{"formula": "SrPdMnGe₂", "sg": "I4̄m2", "xc": "GGA-PBEsol", "unit-cell volume [Å³]": 190.3, "number of formula units Z": 2}
{"formula": "fcc platinum", "xc": "DFT-LDA", "cell volume (4 atoms) [Å³]": 58.81}
{"formula": "Mn₃Ir₉B₄", "sg": "R3m", "xc": "r²SCAN", "volume of the unit cell (hexagonal axes, Z = 3) [Å³]": 596.6, "volume per atom [Å³]": 12.43}
{"formula": "CaLa₂Pd₄As₄", "sg": "Pmmm", "xc": "r²SCAN", "unit-cell volume (Z = 1) [Å³]": 228.7, "volume per atom [Å³]": 20.79}
{"formula": "La₃GaO", "sg": "C2/m", "xc": "GGA-PBEsol", "volume of the conventional unit cell [Å³]": 548.9, "number of formula units Z": 4, "volume per atom [Å³]": 27.45}
{"formula": "Ga₂Al₂SiO₈", "sg": "C2/m", "xc": "r2SCAN+D3(BJ)", "cell volume V [Å³]": 259.9, "number of formula units Z": 2}
{"formula": "W₂MoSe₂S₂Te₂", "sg": "Cm", "xc": "rev-vdW-DF2", "conventional cell volume [Å³]": 382.9, "number of atoms in the cell": 18}
{"formula": "SrCaMgSe₃", "sg": "C2/c", "xc": "AM05", "volume of the conventional unit cell (24 atoms) [Å³]": 610.5, "volume per atom [Å³]": 25.44}
{"formula": "La3Ga", "sg": "I4/mmm", "xc": "GGA-PBEsol", "volume of the conventional unit cell [Å³]": 223.6, "number of atoms in the cell": 8}
{"formula": "genthelvite (Zn₄Be₃Si₃O₁₂S)", "xc": "r²SCAN", "volume of the conventional unit cell (46 atoms) [Å³]": 531.8}
{"formula": "GaAl₃PSb₃", "sg": "R3m", "xc": "r²SCAN", "unit cell volume (hexagonal axes) [Å³]": 652.8, "number of formula units Z": 3}
{"formula": "Ag₃Ga₂AlSe₆", "sg": "I4̄", "xc": "r²SCAN", "unit-cell volume (48 atoms) [Å³]": 1188, "volume per atom [Å³]": 24.76}
{"formula": "LuTe₂", "sg": "C2/m", "xc": "r²SCAN", "unit cell volume (Z = 4) [Å³]": 389.0}
{"formula": "HfPd₉Sn₂", "sg": "P4/mmm", "xc": "PET-MAD-S 1.6 (machine-learned potential)", "conventional cell volume (Z = 1) [Å³]": 191.8}
{"formula": "cubic potassium niobate", "xc": "r2SCAN+rVV10", "cell volume V [Å³]": 63.38, "number of formula units Z": 1}
{"formula": "Ta₃Nb₂CN₄", "sg": "P3m1", "xc": "DFT-LDA", "volume of the unit cell (Z = 1) [Å³]": 106.1}
{"formula": "Hg₉O₆Br₂", "sg": "P1̄", "xc": "r2SCAN+D4", "unit cell volume (Z = 1) [Å³]": 341.7, "volume per atom [Å³]": 20.10}
{"formula": "Li₆PtSi₂", "sg": "P3m1", "xc": "GGA-PBEsol", "cell volume V (9 atoms) [Å³]": 120.2, "volume per atom [Å³]": 13.36}
{"formula": "NaBaYSe₃", "sg": "Cmcm", "xc": "HSE", "volume of the unit cell [Å³]": 678.0, "number of atoms in the cell": 24}
{"formula": "Cs2RbKCl3F", "sg": "Pm", "xc": "GGA-PBEsol", "unit cell volume (Z = 1) [Å³]": 275.8, "volume per atom [Å³]": 34.47}
{"formula": "Y₂ScInN₄", "sg": "R3m", "xc": "GGA-PBEsol", "unit cell volume (hexagonal axes) [Å³]": 313.6, "number of atoms in the cell": 24}
{"formula": "Ag2Al", "sg": "P4/nmm", "xc": "GGA-PBEsol", "unit cell volume [Å³]": 98.41, "number of formula units Z": 2}
{"formula": "TiCuSb", "sg": "P6₃/mmc", "xc": "GGA-PBE", "volume of the unit cell [Å³]": 102.5, "number of formula units Z": 2, "volume per atom [Å³]": 17.09}
{"formula": "AgGaSeTe", "sg": "I212121", "xc": "SevenNet-l3i5+D3(BJ) (machine-learned potential)", "unit cell volume [Å³]": 438.6, "number of atoms in the cell": 16, "volume per atom [Å³]": 27.41}